Computed values

AlGaN2 (R-3m, No. 166) by DFT (PBEsol) -> volume of the conventional unit cell (hexagonal axes) 106.1 Å³, number of formula units Z 3
rock-salt GeSe (Fm-3m, No. 225) by PET-OMat-S (machine-learned potential) -> volume of the conventional unit cell (Z = 4) 182.3 Å³, volume per atom 22.79 Å³
LiCa3MnMo3O16 (P-4, No. 81) by r²SCAN+rVV10 -> volume of the conventional unit cell (Z = 1) 298.8 Å³
zinc-blende MgS by HSE06 hybrid DFT -> volume of the conventional unit cell 181.8 Å³, number of formula units Z 4, volume per atom 22.72 Å³
InVO3 (P63mc) by r²SCAN+U -> volume of the conventional unit cell 118.7 Å³, number of atoms in the cell 10
Ti5S4 (I4/m, No. 87) by HSE06 hybrid DFT -> volume of the conventional unit cell 289.6 Å³, number of atoms in the cell 18
In6N3S2O (C2/m, No. 12) by r2SCAN meta-GGA -> volume of the conventional unit cell 385.0 Å³, number of formula units Z 2, volume per atom 16.04 Å³
Ni3Si4 (C2/m, No. 12) by r2SCAN meta-GGA -> volume of the conventional unit cell 174.9 Å³, number of formula units Z 2
Mg2NiCo2O5 (P-1) by r²SCAN+U -> volume of the conventional unit cell 189.0 Å³, number of formula units Z 2
Sc6RuTeSe (P-6, No. 174) by PET-OMAD-S (machine-learned potential) -> volume of the conventional unit cell (Z = 1) 182.5 Å³
HfMnPt2 (I4/mmm) by HSE12s -> volume of the conventional unit cell (8 atoms) 132.7 Å³
TbCuW2O8 (P-1, No. 2) by r2SCAN meta-GGA -> volume of the conventional unit cell 296.4 Å³, number of atoms in the cell 24
GeBiSbTe4 (I-4m2) by SevenNet-0 (machine-learned potential) -> volume of the conventional unit cell (Z = 2) 468.3 Å³, volume per atom 33.45 Å³
ScGaAl2N4 (Pm, No. 6) by PET-MAD-S 1.6 (machine-learned potential) -> volume of the conventional unit cell (8 atoms) 92.62 Å³
Fe3Sn4 (C2/m, No. 12) by r2SCAN meta-GGA -> volume of the conventional unit cell (Z = 2) 266.7 Å³, volume per atom 19.05 Å³
Ga2Al3BSb6 (Cm, No. 8) by MACE-MPA-0 (machine-learned potential) -> volume of the conventional unit cell (Z = 2) 669.5 Å³, volume per atom 27.89 Å³